Calculated properties

r2SCAN gives Mg5PdIn4 (space group P4/mmm) a spectral extent of optical hyperbolicity of 0.00 eV and a mean interband ε″ (800–2500 nm) of 48.
r2SCAN gives LaYAu4 (space group C2/m) a spectral extent of optical hyperbolicity of 0.00 eV and a mean interband ε″ (800–2500 nm) of 22.
r2SCAN predicts that Mg3AgZn2 (space group Cmmm) has a spectral extent of optical hyperbolicity of 0.00 eV and a mean interband ε″ (800–2500 nm) of 52.
r2SCAN predicts that HfCu6Al (space group Pmm2) has a spectral extent of optical hyperbolicity of 0.00 eV and a mean interband ε″ (800–2500 nm) of 44.
r2SCAN predicts that Y2Ag5Zn5 (space group Pmmm) has a spectral extent of optical hyperbolicity of 0.00 eV and a mean interband ε″ (800–2500 nm) of 36.
r2SCAN predicts that ThAl3 (space group P63/mmc) has a spectral extent of optical hyperbolicity of 0.00 eV and a mean interband ε″ (800–2500 nm) of 44.
r2SCAN gives Y2Ni3RhGa4 (space group P-4m2) a spectral extent of optical hyperbolicity of 0.00 eV and a mean interband ε″ (800–2500 nm) of 36.
r2SCAN gives Ti3PdC (space group Cmcm) a spectral extent of optical hyperbolicity of 0.00 eV and a mean interband ε″ (800–2500 nm) of 42.
r2SCAN predicts that SrNiP (space group P63/mmc) has a spectral extent of optical hyperbolicity of 0.89 eV and a mean interband ε″ (800–2500 nm) of 15.
r2SCAN predicts that Ca5MgCu4 (space group C2/m) has a spectral extent of optical hyperbolicity of 0.00 eV and a mean interband ε″ (800–2500 nm) of 32.
r2SCAN gives Ni3Sb2Te2 (space group C2/m) a spectral extent of optical hyperbolicity of 0.00 eV and a mean interband ε″ (800–2500 nm) of 49.
r2SCAN+rVV10 gives In2GaBi (space group P21/m) a spectral extent of optical hyperbolicity of 0.00 eV and a mean interband ε″ (800–2500 nm) of 86.
r2SCAN predicts that Y4PtGa3 (space group Pmm2) has a spectral extent of optical hyperbolicity of 0.00 eV and a mean interband ε″ (800–2500 nm) of 34.
r2SCAN predicts that MgGaAlGe (space group Pm) has a spectral extent of optical hyperbolicity of 0.16 eV and a mean interband ε″ (800–2500 nm) of 44.
r2SCAN gives Sr2Ag12Ga5 (space group R-3m) a spectral extent of optical hyperbolicity of 0.00 eV and a mean interband ε″ (800–2500 nm) of 67.
r2SCAN gives Ba3Ag4Au4 (space group Immm) a spectral extent of optical hyperbolicity of 0.00 eV and a mean interband ε″ (800–2500 nm) of 31.
r2SCAN predicts that Sc4TiN5 (space group I4/mmm) has a spectral extent of optical hyperbolicity of 0.00 eV and a mean interband ε″ (800–2500 nm) of 6.5.
r2SCAN gives Hf2CrPd (space group P4/mmm) a spectral extent of optical hyperbolicity of 0.00 eV and a mean interband ε″ (800–2500 nm) of 32.